Compound, Space group, Functional, Result
MoIr2Al, P4/mmm, GGA-PBEsol, cell volume V 55.95 Å³; number of atoms in the cell 4
BaCa2C3N6, "C2/m, #12", GGA-PBEsol, cell volume V 382.1 Å³; number of formula units Z 2
PdAu2Te6, "P-31m, #162", optB86b-vdW, cell volume V 231.0 Å³; number of formula units Z 1
TiNi4, "R-3m, #166", EAM (force field), "cell volume V (hexagonal axes, Z = 3) 183.9 Å³"
FeCoPd, Pmm2, GGA-PBEsol, cell volume V 74.03 Å³; number of formula units Z 2
Sr7Bi3O2, "I4/mmm, #139", r2SCAN meta-GGA, cell volume V (24 atoms) 726.2 Å³
InGa3N3As, "P3m1, #156", GFN1-xTB (tight binding), cell volume V (Z = 1) 131.0 Å³
CuAt, "F-43m, #216", LAK, cell volume V (8 atoms) 259.8 Å³; volume per atom 32.48 Å³